First-principles data

| Crystal | Space group | Case | Theory | Surface ionization energy [eV] |
|---|---|---|---|---|
| GeSi₆C | R3m | (11-20) slab, 7.4 Å film | HSE06 hybrid DFT | 5.17 |
| intermetallic ScRhZn₄ | F-43m | (111) slab, 3 Zn termination above Rh, from the bulk band edges | HSE06 hybrid DFT | 3.92 |
| iron vanadium selenide Fe₂VSe₃ | P2₁/m | (10-1) slab | r²SCAN+rVV10 | 5.09 |
| B4C | Cm | (010) surface | r2SCAN meta-GGA | 5.53 |
| ScOCl | Pmmn | sheet, 3 layers | DFT-LDA | 8.46 |
| Be4SiC3 | R-3m | (10-14) surface | r2SCAN meta-GGA | 3.72 |
| Mg5CrS6 | C2/m | (131) surface, ending in Mg5CrS6 over Mg5CrS6, from the bulk band edges | HSE06 hybrid DFT | 4.50 |
| MgAl2Te4 | I-42m | (001) surface | r²SCAN+rVV10 | 5.12 |
| Ba₃S₄I₂ | C2/c | (11-1) slab, I termination above S, from the bulk band edges | r²SCAN+rVV10 | 4.88 |
| MgTi2(PO4)3 | R-3c | (11-26) surface, ending in O (out of 4 O) over 2 O, O (out of P2O), 2 Ti, PO3, half a plane of Mg, 2 P (out of P2O), 3 O (out of 4 O) and O, from the bulk band edges | HSE06 hybrid DFT | 5.36 |
| Ag4Bi2O5 | Pnna | (100) surface, ending in O over Ag, from the bulk band edges | HSE06 hybrid DFT | 6.87 |
| orthorhombic-I ZrO2 | Pbca | (121) surface, ending in O over 4 O, from the bulk band edges | HSE06 hybrid DFT | 8.13 |